formula; space group; system; method; total energy per atom referenced to zero strain [meV per atom]; ⟨σ∥⟩ (tension positive) [GPa]
Rh4CuAl5; P4/mmm; +1.2% biaxial strain in the (001) plane; SOGGA11; 2.986; 3.301